Calculated properties

LaNiBi (F-43m), temperature: 900, bands: hse06, carriers: electrons, doping: 19
functional: phonons at Γ and the response to a field (r2SCAN)
static dielectric constant ε_s (AMSET input): 24.1
effective PO phonon energy ħω_PO: 16 meV

AgBi₂Se₄Tl (R3̄m), temperature: 600, bands: hse06, carriers: electrons, doping: 19
functional: phonons at Γ and the response to a field (r2SCAN+rVV10)
static dielectric constant ε_s (AMSET input): 75.3
effective PO phonon energy ħω_PO: 17 meV

ordered Mg₀.₂₅Cd₀.₇₅Se (I4̄2m)
functional: phonons at Γ and the response to a field (r2SCAN+rVV10)
static dielectric constant ε_s (AMSET input): 8.8
effective PO phonon energy ħω_PO: 26 meV

AlInLi₂Te₄ (I4̄)
functional: phonons at Γ and the response to a field (r2SCAN+rVV10)
static dielectric constant ε_s (AMSET input): 8.4
effective PO phonon energy ħω_PO: 26 meV

In₆MoO₁₂ (R3̄), temperature: 900, bands: hse06, carriers: electrons, doping: 19
functional: phonons at Γ and the response to a field (r2SCAN)
static dielectric constant ε_s (AMSET input): 73.6
effective PO phonon energy ħω_PO: 58 meV

ordered Hg₀.₅Zn₀.₅Se (Pna2₁), temperature: 900, bands: hse06, carriers: electrons, doping: 19
functional: phonons at Γ and the response to a field (r2SCAN)
static dielectric constant ε_s (AMSET input): 15.1
effective PO phonon energy ħω_PO: 17 meV

stannite CdCu₂SiTe₄
functional: phonons at Γ and the response to a field (r2SCAN+rVV10)
static dielectric constant ε_s (AMSET input): 12.5
effective PO phonon energy ħω_PO: 20 meV